Computed values

formula; space group; theory; remark; result
orthorhombic Mo2RuAl; No. 71; PBEsol; -; "unit cell volume 114.6 Å³; number of atoms in the cell 8; volume per atom 14.32 Å³"
SnGe; Pmma; WC; -; "unit cell volume 117.3 Å³; number of formula units Z 2"
hexagonal SrAl2C2; No. 194; r2SCAN; -; unit cell volume (10 atoms) 140.5 Å³
monoclinic Cd2InSn; No. 11; LDA; -; unit cell volume (Z = 2) 185.5 Å³
rock-salt PbSe; No. 225; rVV10; -; "unit cell volume 244.2 Å³; number of formula units Z 4; volume per atom 30.53 Å³"
monoclinic AcTaO4; No. 15; r2SCAN; -; unit cell volume (24 atoms) 356.2 Å³
tetragonal La2Ni2SnSiP2; No. 99; r2SCAN; -; unit cell volume (8 atoms) 167.2 Å³
trigonal MgInFeCl6; No. 149; MACE-MPA-0 (machine-learned potential); -; "unit cell volume 233.7 Å³; number of atoms in the cell 9; volume per atom 25.96 Å³"
orthorhombic CsRbAu; No. 63; r2SCAN; -; unit cell volume (12 atoms) 651.5 Å³
orthorhombic MoCo6Ti5; No. 65; r2SCAN; -; "unit cell volume 320.5 Å³; number of atoms in the cell 24; volume per atom 13.35 Å³"
tetragonal CdNiSnSe4; No. 82; MACE-MPA-0 (machine-learned potential); not the ground state; "unit cell volume 372.4 Å³; number of atoms in the cell 14"
rhombohedral NpNi2; No. 166; r2SCAN; -; "unit cell volume (hexagonal axes, Z = 6) 262.2 Å³; volume per atom 14.57 Å³"
rhombohedral HgSc4As4Se; No. 160; r2SCAN; -; "unit cell volume (hexagonal axes, Z = 3) 857.7 Å³; volume per atom 28.59 Å³"
monoclinic In2Hf2O7; No. 12; MACE-MPA-0+D3(BJ) (machine-learned potential); -; "unit cell volume 335.9 Å³; number of atoms in the cell 22"
orthorhombic HgCd2SeS2; No. 36; r²SCAN+rVV10; -; unit cell volume (24 atoms) 631.2 Å³
Mg2La2Au2Si3Ge; C2; r²SCAN+SOC; -; "unit cell volume (20 atoms) 403.4 Å³; volume per atom 20.17 Å³"
monoclinic Sr2In3Sn; No. 8; r2SCAN; -; unit cell volume (Z = 2) 363.1 Å³
cubic TiIrCuIn; No. 216; WC; -; "unit cell volume (Z = 4) 245.2 Å³; volume per atom 15.32 Å³"
tetragonal SrSnPb2; No. 123; PBE; -; "unit cell volume 124.8 Å³; number of atoms in the cell 4"
monoclinic HfGeSiO6; No. 3; PBE; -; "unit cell volume (Z = 1) 165.2 Å³; volume per atom 18.36 Å³"
monoclinic Na3GeTeSe2; No. 14; r²SCAN+rVV10; -; "unit cell volume (28 atoms) 744.8 Å³; volume per atom 26.60 Å³"
orthorhombic Rb10Li4Fe5O20; No. 36; r²SCAN+U; -; unit cell volume (Z = 4) 2636 Å³
rhombohedral YbZnS2; No. 166; PET-OMat-S (machine-learned potential); doubtful: it relaxed to a cell whose proportions differ from the given one's by over 8%; unit cell volume (hexagonal axes, 12 atoms) 248.4 Å³
tetragonal ScHS; No. 129; HSEsol; -; unit cell volume (Z = 2) 74.16 Å³
Cr5Se8; C2/m; r²SCAN+rVV10; -; unit cell volume (Z = 2) 522.1 Å³
wolframite-type FeNbO4; -; r2SCAN; not the ground state; unit cell volume (12 atoms) 130.8 Å³
tetragonal ZrPd; No. 129; HSE06; -; unit cell volume (4 atoms) 74.68 Å³
rock-salt NaBr; Fm-3m; LDA; -; "unit cell volume 194.3 Å³; number of atoms in the cell 8"
cubic ZnCu; No. 227; PBEsol; -; "unit cell volume (Z = 16) 395.1 Å³; volume per atom 12.35 Å³"
cubic SnSe2; No. 227; PBEsol; -; "unit cell volume 1269 Å³; number of atoms in the cell 48"
rhombohedral AlH3; No. 167; SCAN; -; "unit cell volume (hexagonal axes) 198.0 Å³; number of formula units Z 6; volume per atom 8.250 Å³"
tetragonal NiRuIr6; No. 123; r2SCAN; -; unit cell volume (Z = 1) 110.0 Å³